DFT results

We ran DFT-r2SCAN on hexagonal AuAgLa (P-62m, hexagonal) and found that its total magnetization is 0.00 μB per formula unit. We ran DFT-r2SCAN on tetragonal Ga2Ni9S2 (I-4m2, tetragonal) and found that its total magnetization is 0.64 μB per formula unit. We ran DFT-r2SCAN on Ta5Ga2P (I4/mcm) and found that its total magnetization is 0.00 μB per formula unit. When monoclinic PtBa3P (P21/c, monoclinic) is calculated with r2SCAN+rVV10, the total magnetization is 0.68 μB per formula unit. We ran r2SCAN+rVV10 on triclinic Te3SeO8 (P-1, triclinic) and found that its total magnetization is 0.00 μB per formula unit. We ran r2SCAN+rVV10 on KMnPaSe4 (P21/m) and found that its total magnetization is 0.00 μB per formula unit. When tetragonal Co4ScSb2 (P42/mnm, tetragonal) is calculated with DFT-HSE06, the total magnetization is 6.87 μB per formula unit. When tetragonal GaMnGe (P4/nmm, tetragonal) is calculated with DFT (LDA) (remark: other calculations of this phase find no net moment), the total magnetization is 2.05 μB per formula unit. When monoclinic Sn2Li3Cl7 (Cm, monoclinic) is calculated with DFT-PBEsol, the total magnetization is 0.00 μB per formula unit. When trigonal CdCu3SeI3 (P-3m1, trigonal) is calculated with r2SCAN+D4, the total magnetization is 0.00 μB per formula unit. We ran RPBE on Heusler Ni2HfAl (Fm-3m) and found that its total magnetization is 0.00 μB per formula unit. When tetragonal TaAc2LiO6 (I4/m, tetragonal) is calculated with DFT-r2SCAN, the total magnetization is 0.00 μB per formula unit.